DFT results

At the r2SCAN level, Cr<sub>2</sub>Ir<sub>3</sub>Ti (Cmmm) shows a conventional cell volume (12 atoms) of 168.5 Å³. According to PBEsol, Hf<sub>2</sub>N<sub>4</sub>TiZr (Pmmm) has a unit cell volume of 87.97 Å³ and a number of atoms in the cell of 8. According to rev-vdW-DF2, BiI3-type erbium iodide has a unit cell volume (hexagonal axes, Z = 6) of 983.0 Å³. At the HSE06 level, BaLu<sub>2</sub>O<sub>5</sub>Sr<sub>2</sub>Te (I4mm) shows a conventional cell volume of 860.2 Å³ and a number of atoms in the cell of 44. At the r2SCAN+rVV10 level, KSbN2 (I-42d) shows a cell volume of 277.8 Å³ and a number of formula units Z of 4. At the r2SCAN level, RbCu2VS4 (Ama2) shows a cell volume of 734.4 Å³, a number of formula units Z of 4 and a volume per atom of 22.95 Å³. According to r2SCAN, Pt<sub>2</sub>SnY (Cmcm) has a unit-cell volume of 322.7 Å³ and a number of formula units Z of 4. At the GFN1-xTB (tight binding) level, Al4BAs5 (R3m) shows a cell volume (hexagonal axes, Z = 3) of 599.4 Å³ and a volume per atom of 19.98 Å³. At the PET-OMAD-S (machine-learned potential) level, LaGa2Ge2 (I4/mmm) shows a volume of the conventional unit cell of 207.6 Å³ and a number of formula units Z of 2. At the rSCAN level, silver (Im-3m) shows a conventional cell volume (2 atoms) of 34.77 Å³. At the r2SCANh level, fluorite-type strontium chloride shows a unit cell volume (Z = 4) of 342.2 Å³. According to HSE06, HgMg<sub>2</sub>SSe<sub>3</sub>Zn (Cm) has a cell volume (16 atoms) of 404.2 Å³.